First-principles data

tetragonal NaCd₂InTe₄ [I4̄2m] was studied in r2SCAN+rVV10, where its electron density of states mass equals 0.14 m_e, its effective density of conduction states at 300 K equals 1.4e+18 per cm³, its distance to the next conduction band equals 1.38 eV, its hole mass equals 0.67 m_e, its hole density of states mass equals 0.72 m_e and its effective density of valence states at 300 K equals 1.5e+19 per cm³.
Within r2SCAN, HfO2 [P21212] is found to have an electron density of states mass of 1.3 m_e, an effective density of conduction states at 300 K of 3.9e+19 per cm³, a distance to the next conduction band of 0.66 eV, a hole mass of 2.5 m_e, a hole density of states mass of 3.1 m_e and an effective density of valence states at 300 K of 1.4e+20 per cm³.